Computed values

Calculations on In2Al2PAs3 (space group R3m) with DFT-LDA yield a unit cell volume (hexagonal axes, 24 atoms) of 582.1 Å³ and a volume per atom of 24.25 Å³.
Calculations on SnSi4C2Ge3 (space group Cm) with DFT (PBEsol) yield a unit cell volume of 347.8 Å³ and a number of formula units Z of 2.
Calculations on InS (space group I4/mmm) with r2SCAN+rVV10 yield a unit cell volume (Z = 4) of 175.9 Å³ and a volume per atom of 21.99 Å³.
Calculations on HfZrAlN3 (space group P3m1) with DFT (r2SCAN) yield a unit cell volume of 64.49 Å³ and a number of atoms in the cell of 6.
With GFN1-xTB (tight binding), we obtain for WMo3S4Se4 (space group P3m1) (remark: doubtful: it relaxed to a cell whose proportions differ from the given one's by over 8%) a unit cell volume of 222.0 Å³, a number of formula units Z of 1 and a volume per atom of 18.50 Å³.
Calculations on Mn2Fe3Ni2 (space group C2/m) with DFT (PBEsol) (remark: not the ground state; doubtful) yield a unit cell volume (14 atoms) of 143.0 Å³ and a volume per atom of 10.21 Å³.
With MACE-MPA-0 (machine-learned potential), we obtain for Nb2S5 (space group C2/m) a unit cell volume of 426.4 Å³ and a number of atoms in the cell of 14.
Calculations on rock-salt CaTe (space group Fm-3m) with PET-OMat-S (machine-learned potential) yield a unit cell volume (Z = 4) of 262.1 Å³ and a volume per atom of 32.76 Å³.